r²SCAN+U gives PrCu3Ru4O12 [Im-3] (remark: 4f levels left out) a M$_{tot}$ (excl. 4f) of 8 μB per formula unit, a magnetic polarization J with 4f moments omitted of 0.44 T and a P(E$_{F}$) in % without 4f magnetic moments of -100. r²SCAN+rVV10 gives a (110) slab of In$_{2}$Te$_{2}$S [Imm2, No. 44] (outermost layer Te, subsurface In) an E − E$_{VBM}$ of occupied surface states of 0.14 eV and an isotropic part of the surface stress tensor (positive for tension) of 0.1 N/m. DFT (r2SCAN) predicts that Sr3Ga4O9 [P-1] has a Pugh's ratio B/G of 2.58, a v$_{l}$ of 5.13 km s⁻¹, a S-wave velocity V$_{S}$ of 2.60 km s⁻¹, an average elastic wave velocity v$_{m}$ of 2.91 km s⁻¹, a Θ$_{D}$ of 350 K and a minimum phonon thermal conductivity of 0.94 W m-1 K-1. DFT (r2SCAN) gives GaNi$_{3}$Ge$_{3}$ [R$\bar{3}$, No. 148] a mean imaginary dielectric constant ε₂ due to interband transitions at wavelengths of 800 to 2500 nm of 24.